Formula  Symmetry  Theory  Volume of the unit cell [Å³]  Number of formula units Z
LiMg2Pt2  Immm  PBEsol  165.0  2